crystal, symmetry, system, method, remark, result
diarsenic triselenide (As2Se3), C2/m, "Se-site vacancy (V(Se)), site 4i at 0.47 0 0.71", HSE06, further charges may be stable, trap level Et − Ev (2+/0) 0.67 eV; trap depth Ec − Et (2+/0) 0.34 eV
Sb2TeSe2, R3m, "N on Se's site, site 3a at 0 0 0.83", r2SCAN+rVV10 with HSE06 band edges, -, trap level Et − Ev (0/1-) 0.00 eV; trap depth Ec − Et (0/1-) 0.64 eV
CdGa4Sb4Se, R3m, H in an interstitial position (H(i)), HSE06, -, trap level Et − Ev (1+/1-) 0.47 eV; trap depth Ec − Et (1+/1-) 0.32 eV
RbNa2TmF6, R3, Ba on Rb's site, r2SCAN with HSE06 band edges, further charges may be stable; 4f levels left out, trap level Et − Ev (1+/0) 7.29 eV; trap depth Ec − Et (1+/0) 1.24 eV
ScInS3, Cmc21, "N dopant on a S site (N(S)), site 4a at 0 0.39 0.68", HSE06, further charges may be stable, trap level Et − Ev (0/1-) 0.41 eV; trap depth Ec − Et (0/1-) 2.26 eV
Zn2VN3, Cmc21, "Zn-on-N antisite defect (Zn(N)), site 4a at 0 0.35 0.85", r2SCAN with HSE06 band edges, further charges may be stable, trap level Et − Ev (3+/2+) 0.90 eV; trap depth Ec − Et (3+/2+) 1.44 eV; trap level Et − Ev (2+/1+) 1.68 eV; trap depth Ec − Et (2+/1+) 0.66 eV
Sr2TeF2, I4/mmm, Sr interstitial (Sr(i)), r2SCAN with HSE06 band edges, further charges may be stable, trap level Et − Ev (2+/1+) 2.00 eV; trap depth Ec − Et (2+/1+) 1.12 eV; trap level Et − Ev (1+/0) 2.90 eV
CuScHfS4, Imma, Mg dopant on a Sc site (Mg(Sc)), HSE06, -, trap level Et − Ev (0/1-) 0.01 eV; trap depth Ec − Et (0/1-) 0.89 eV
ordered Mg0.5Cd0.5Te0.5Se0.5, R3m, Te-site vacancy (V(Te)), DD-RSH-CAM, further charges may be stable, trap level Et − Ev (2+/0) 0.79 eV; trap depth Ec − Et (2+/0) 1.56 eV; trap level Et − Ev (0/2-) 2.28 eV; trap depth Ec − Et (0/2-) 0.07 eV
Bi2Te2O5(TeO3)2, P21/c, Bi interstitial (Bi(i)), r2SCAN with HSE06 band edges, further charges may be stable, trap level Et − Ev (1+/1-) 2.30 eV; trap depth Ec − Et (1+/1-) 1.77 eV
Ba2YTaO6, I4/m, Ta vacancy, r2SCAN with HSE06 band edges, further charges may be stable, trap level Et − Ev (3+/1-) 1.68 eV; trap depth Ec − Et (3+/1-) 3.38 eV; trap level Et − Ev (1-/5-) 2.11 eV; trap depth Ec − Et (1-/5-) 2.95 eV
LiBeN, P21/c, Co dopant on a Li site (Co(Li)), r2SCAN with HSE06 band edges, -, trap level Et − Ev (2+/1+) 0.48 eV; trap depth Ec − Et (2+/1+) 3.42 eV; trap level Et − Ev (1+/0) 2.09 eV; trap depth Ec − Et (1+/0) 1.81 eV; trap level Et − Ev (0/1-) 3.69 eV; trap depth Ec − Et (0/1-) 0.21 eV
CuAlGeS4, I-4, S-site vacancy (V(S)), r2SCAN with HSE06 band edges, -, trap level Et − Ev (2+/0) 0.62 eV; trap depth Ec − Et (2+/0) 2.35 eV
Sc4In2O9, P-3c1, Sc interstitial (Sc(i)), DD-RSH-CAM, further charges may be stable, trap level Et − Ev (3+/2+) 4.89 eV; trap depth Ec − Et (3+/2+) 1.61 eV; trap level Et − Ev (2+/1+) 6.03 eV; trap depth Ec − Et (2+/1+) 0.48 eV
BaSi7P10, P1, "P-on-Si antisite defect (P(Si)), site 1a at 0.67 0.38 0.17", r2SCAN with HSE06 band edges, further charges may be stable, trap level Et − Ev (1+/1-) 1.19 eV; trap depth Ec − Et (1+/1-) 0.19 eV
InSbS3, Pnma, Sb-site vacancy (V(Sb)), HSE06, further charges may be stable, trap level Et − Ev (3+/1+) 0.56 eV; trap depth Ec − Et (3+/1+) 1.59 eV; trap level Et − Ev (1+/1-) 1.16 eV; trap depth Ec − Et (1+/1-) 0.99 eV; trap level Et − Ev (1-/3-) 1.30 eV; trap depth Ec − Et (1-/3-) 0.84 eV